Calculated properties

Crystal; Space group; Theory; Remark; Result
MoW3Te6Se2; P3m1; HSE06 with spin–orbit coupling; -; "σaa/τ at zero doping and T = 300 K 0.0088 ×10¹⁸ per Ω m s; σaa/τ at zero doping and T = 600 K 0.35 ×10¹⁸ per Ω m s; σaa/τ at zero doping and T = 900 K 1.4 ×10¹⁸ per Ω m s"
Cu2Bi2O2TeSe; P4mm; HSE06 with spin–orbit coupling; -; "σaa/τ at zero doping and T = 600 K 1.3 ×10¹⁸ per Ω m s; σaa/τ at zero doping and T = 900 K 4.7 ×10¹⁸ per Ω m s; σcc/τ at zero doping and T = 900 K 0.40 ×10¹⁸ per Ω m s"
PbS3; P2_1/m; HSE06 with spin–orbit coupling; -; "σ3/τ (undoped, 300 K) 3.9e-06 ×10¹⁸ per Ω m s; σ3/τ (undoped, 600 K) 0.0031 ×10¹⁸ per Ω m s; σ3/τ (undoped, 900 K) 0.037 ×10¹⁸ per Ω m s"
InTeS; P2_1/c; r²SCAN with spin–orbit coupling; The undoped crystal's own electrons and holes change the coefficient by 10 μV/K or more up to 10¹⁹ per cm³ at 300 K, up to 10²⁰ at 600 K and up to 10²⁰ at 900 K, and the second set's often at heavier doping and lower temperature too. Those values hang on the gap, and on giving electrons and holes the same relaxation time. r2SCAN usually makes a gap too narrow. HSE06 gives these bands a gap of 0.46 eV; "intrinsic conductivity normalised by the scattering time τ along the axis of highest σ at room temperature 0.45 ×10¹⁸ per Ω m s; intrinsic conductivity normalised by the scattering time τ along the axis of highest σ at 600 K 3.7 ×10¹⁸ per Ω m s; intrinsic conductivity normalised by the scattering time τ along the axis of highest σ at 900 K 9.2 ×10¹⁸ per Ω m s; undoped electrical conductivity over relaxation time along the second principal axis at room temperature 0.43 ×10¹⁸ per Ω m s; undoped electrical conductivity over relaxation time along the second principal axis at 600 K 3.3 ×10¹⁸ per Ω m s; undoped electrical conductivity over relaxation time along the second principal axis at 900 K 7.7 ×10¹⁸ per Ω m s"
Pb3TiO6; Cmc21; r²SCAN with spin–orbit coupling; The undoped crystal's own electrons and holes change the coefficient by 10 μV/K or more up to 10¹⁸ per cm³ at 900 K, and the second set's often at heavier doping and lower temperature too. Those values hang on the gap, and on giving electrons and holes the same relaxation time. r2SCAN usually makes a gap too narrow. HSE06 gives these bands a gap of 1.93 eV; undoped electrical conductivity over relaxation time at 900 K 0.0019 ×10¹⁸ per Ω m s
Sn5O6; P2_1/c; r²SCAN with spin–orbit coupling; -; undoped electrical conductivity over relaxation time at 900 K 0.00019 ×10¹⁸ per Ω m s
AuYBaTe2Se; Cmcm; HSE06 with spin–orbit coupling; -; "undoped electrical conductivity over relaxation time at 600 K 3.3e-05 ×10¹⁸ per Ω m s; undoped electrical conductivity over relaxation time at 900 K 0.0028 ×10¹⁸ per Ω m s"
GST124 (GeSb2Te4); R3m; r²SCAN with spin–orbit coupling; The undoped crystal's own electrons and holes change the coefficient by 10 μV/K or more up to 10¹⁹ per cm³ at 300 K, up to 10²⁰ at 600 K and up to 10²⁰ at 900 K, and the second set's often at heavier doping and lower temperature too. Those values hang on the overlap, and on giving electrons and holes the same relaxation time. r2SCAN can close a real gap. HSE06 gives these bands no gap; "σaa/τ at zero doping and T = 300 K 5.7 ×10¹⁸ per Ω m s; σaa/τ at zero doping and T = 600 K 7.5 ×10¹⁸ per Ω m s; σaa/τ at zero doping and T = 900 K 10 ×10¹⁸ per Ω m s; σcc/τ at zero doping and T = 300 K 2.7 ×10¹⁸ per Ω m s; σcc/τ at zero doping and T = 600 K 3.0 ×10¹⁸ per Ω m s; σcc/τ at zero doping and T = 900 K 4.0 ×10¹⁸ per Ω m s"
InPt5P; P4/mmm; r²SCAN with spin–orbit coupling; The undoped crystal's own electrons and holes change the coefficient by 10 μV/K or more up to 10²⁰ per cm³ at 300 K, up to 10²¹ at 600 K and up to 10²¹ at 900 K, and the second set's often at heavier doping and lower temperature too. Those values, of which some even have their sign reversed, hang on the overlap, and on giving electrons and holes the same relaxation time. r2SCAN can close a real gap. HSE06 gives these bands no gap; "undoped electrical conductivity over relaxation time at room temperature 210 ×10¹⁸ per Ω m s; undoped electrical conductivity over relaxation time at 600 K 210 ×10¹⁸ per Ω m s; undoped electrical conductivity over relaxation time at 900 K 220 ×10¹⁸ per Ω m s"
Nb3YS6; P6_3/mcm; HSE06 with spin–orbit coupling; -; "undoped electrical conductivity over relaxation time at 600 K 0.0014 ×10¹⁸ per Ω m s; undoped electrical conductivity over relaxation time at 900 K 0.039 ×10¹⁸ per Ω m s"
antiperovskite Sr3SbN; -; HSE06 with spin–orbit coupling; -; "undoped electrical conductivity over relaxation time at 600 K 0.0010 ×10¹⁸ per Ω m s; undoped electrical conductivity over relaxation time at 900 K 0.030 ×10¹⁸ per Ω m s"
CaBaTe4; P4/nbm; HSE06 with spin–orbit coupling; -; "σaa/τ at zero doping and T = 600 K 0.0063 ×10¹⁸ per Ω m s; σaa/τ at zero doping and T = 900 K 0.16 ×10¹⁸ per Ω m s; σcc/τ at zero doping and T = 600 K 0.00077 ×10¹⁸ per Ω m s; σcc/τ at zero doping and T = 900 K 0.016 ×10¹⁸ per Ω m s"